NbSiSe (P4/nmm) / HSE / calculated E_g: 0.0 eV
Sm2Te5 (Cmcm) / r²SCAN+rVV10 / width of the hyperbolic region: 1.74 eV / mean imaginary part of the interband dielectric function from 800 to 2500 nm: 10
VPSe (Immm), +1.5% biaxial strain in the (001) plane / PBEsol+DMFT / largest long-lived d-shell local moment in the paramagnetic state: 0.468 μB / maximum equal-time d-shell moment: 1.873 μB / quasiparticle mass enhancement: 1.425
Zr4Co2AsP (Pm) / r²SCAN / ρλ product along the least favorable axis: 31.0 ×10⁻¹⁶ Ω m²
Rb7Au5O2(001) (Immm), Au-terminated, with 2 Rb beneath, from the bulk band edges / HSE / E_vac − E_CBM: 2.3 eV
Ti6Mn5Ga (Immm) / r²SCAN / plasma frequency: 3.38 eV / root-mean-square Fermi velocity: 2.69 ×10⁵ m/s / ρλ: 13.3 ×10⁻¹⁶ Ω m² / smallest intraband plasma frequency: 3.08 eV / maximum plasma energy ħω_p: 3.79 eV / electrical resistivity times electron mean free path (ρ·λ) for transport along the best axis: 10.3 ×10⁻¹⁶ Ω m²
Sr3LaO4 (Pm-3m) / r²SCAN+rVV10 / crystal density: 5.75 g/cc / signed distance to the hull of all other phases (positive above): 55 meV/atom / cohesive energy E_c: 5.70 eV/atom / density of states at the Fermi energy: 0.21 per eV per atom
MnPd4Cu3 (P4/mmm) / r²SCAN (remark: metallic, and in good metals electrons carry most of the heat) / bulk-to-shear modulus ratio: 3.21 / longitudinal sound velocity: 4.75 km s⁻¹ / shear wave velocity: 2.23 km s⁻¹ / v_m: 2.51 km s⁻¹ / T_D: 313 K / theoretical minimum κ_L: 0.90 W m-1 K-1
Mn5Ga (Cmmm) / PET-OMat-S (machine-learned potential) (remark: without LO-TO splitting) / maximum zone-center phonon frequency (no LO-TO splitting): 278 1/cm
MnFe3(PO4)4 (Pc) / r²SCAN+U / average Bader volume per Mn atom: 8.4 Å^3 / average Bader volume per Fe atom: 7.9 Å^3 / average Bader volume per P atom: 2.7 Å^3 / average Bader volume per O atom: 14.5 Å^3
PdNb9S16(0001) (P-3m1) / r²SCAN / γ_surf: 0.4 J/m^2
CsUBr5 (C2/c) / r²SCAN+U / hole effective mass along [010]: 20 mₑ / hole effective mass m_h* at 3° from [100]: 22 mₑ